Computed values

At the HSE06 hybrid DFT level, F on the O site in La₃BO₃N₂ (Pnma, orthorhombic) (Wyckoff site 4c, atomic coordinates 0.47, 0.25, 0.11) shows a transition level above valence band (+1/0) of 2.13 eV and a transition level below conduction band (+1/0) of 0.01 eV.

According to rVV10, Fe2Ga2O5 (P-3m1) (no spin) has a volume of 10.8 Å³/atom.

At the r²SCAN and HSE06 level, CuMg(SeO4)2 (P21/c) shows a highest polar longitudinal frequency of 983 cm-1.

At the r²SCAN+rVV10 level, P42/mnm MoO2(001) on Fm-3m SrF2(111) shows a shortest distance across of 2.15 Å and an interface dipole of 0.99 eV.